DFT results

- EuInCl3 (space group Cmcm): r2SCAN+rVV10 valence-band effective DOS at room temperature 2.6e+21 per cm³, energy separation to the next valence band of the same spin 0.00 eV, magnitude of the VBM offset between spin channels 2.85 eV
- Ba2EuCmO6 (space group Fm-3m): r2SCAN valence-band effective DOS at room temperature 2.1e+20 per cm³, energy separation to the next valence band of the same spin 0.01 eV, magnitude of the VBM offset between spin channels 1.16 eV